We ran r2SCAN on In4Ag4Sr (space group I4/m, tetragonal) and found that its field gradient Vzz (In) is 5.74 ×10²¹ V/m², its field gradient's asymmetry (In) is 0.83, its quadrupole coupling size (In) is 107 MHz and its highest NQR line (In) is 16.8 MHz.